{"compound": "BaSi", "space_group": "Cmcm", "method": "r²SCAN", "Ba 5d projected DOS at the Fermi level (states/eV per Ba atom)": 0.32, "Si 3p projected DOS at the Fermi level (states/eV per Si atom)": 0.094}
{"compound": "IrPTe", "space_group": "Pbca", "system": "evaluated at temperature T = 600 K", "method": "r²SCAN", "phonon frequency below which 50% of the heat is carried for a grain size of 100 nm [cm^-1]": 87, "phonon frequency below which 90% of the heat is carried for a grain size of 100 nm [cm^-1]": 136}